Calculated properties

SevenNet-0+D3(BJ) (machine-learned potential) run on CuNbO3 [R-3c] finished: unit cell volume (hexagonal axes) = 337.5 Å³, number of formula units Z = 6
DFT-PBE run on NbBeZn [Imma] finished: unit cell volume = 159.8 Å³, number of atoms in the cell = 12
r2SCAN+SOC run on AsB5N2P2 [#8] finished: unit cell volume = 190.8 Å³, number of formula units Z = 2
hybrid DFT (HSE06) run on Al2OSc6 [#225] finished: unit cell volume (Z = 4) = 689.9 Å³, volume per atom = 19.16 Å³
DFT-PBEsol run on Pb5SSe5Sn [#6] finished: unit cell volume (12 atoms) = 329.9 Å³
DFT-PBEsol run on ordered Sc0.2Ga0.8N [#87] finished: unit cell volume = 196.2 Å³, number of atoms in the cell = 20, volume per atom = 9.810 Å³
DFT-PBEsol run on Ge2Rh2Y [#139] finished: unit cell volume = 170.8 Å³, number of formula units Z = 2
DFT-PBEsol run on HfWC2 [P-3m1] finished: unit cell volume = 46.55 Å³, number of atoms in the cell = 4
DFT-PBEsol run on AsRb2SbSr2 [#99] finished: unit cell volume (6 atoms) = 248.7 Å³, volume per atom = 41.45 Å³
MACE-MPA-0 (machine-learned potential) run on Cu2NiPt [#139] finished: unit cell volume = 101.9 Å³, number of formula units Z = 2
BLYP run on Hf2PdSb3 [P-4m2] finished: unit cell volume (Z = 1) = 143.1 Å³
MACE-MPA-0 (machine-learned potential) run on moganite (O2Si) finished: unit cell volume = 495.2 Å³, number of atoms in the cell = 36